{"formula": "Ag1 Au1", "sg": "P3m1", "xc": "r2SCAN meta-GGA", "remark": "doubtful", "average electron speed at the Fermi level [10⁵ m/s]": 13.60}
{"formula": "Al1 Ga1 Os1", "sg": "P4/nmm", "xc": "r2SCAN+rVV10", "highest hole effective mass in any crystal direction [m_e]": 0.30, "splitting between the top two valence bands at the VBM [eV]": 1.45, "minimum energy separation to the next conduction band for states near the CBM [eV]": 1.27, "minimum splitting between the top two valence bands near the VBM [eV]": 1.29, "average effective mass of the heavier carrier [m_e]": 0.55, "contrast between electron and hole directions": 1.6}
{"formula": "Bi1 I2 S2 Sb1", "sg": "Pmc2₁", "case": "sheet, number of layers: 1", "xc": "PET-MAD-S 1.6+D3(BJ) (machine-learned potential)", "ΔE_f [eV atom⁻¹]": -0.5}
{"formula": "CuAl5", "sg": "P4/mmm", "xc": "DFT (PBEsol)", "B_0 [GPa]": 95}
{"formula": "HPbOBr", "sg": "Pnma", "case": "(100) surface, 7.3 Å film", "xc": "LAK", "calculated direct band gap [eV]": 3.615}
{"formula": "Br1 Cl3 Pd2", "sg": "P1", "case": "temperature: 300, bands: hse06, carriers: holes, doping: 19", "xc": "strained cells' levels (r2SCAN, without spin-orbit coupling)", "deformation potential E_def of the valence band [eV]": 1.3}
{"formula": "As1 Na1 Zn1", "sg": "P4/nmm", "xc": "HSE06 hybrid DFT", "calculated smallest direct gap [eV]": 1.28}
{"formula": "Al1 As2 Ga2 Sb1", "sg": "Imm2", "case": "neutral vacant antimony site, relative to the pure elements, supercell of 30 atoms", "xc": "DFT (PBE)", "formation energy [eV]": 2.4}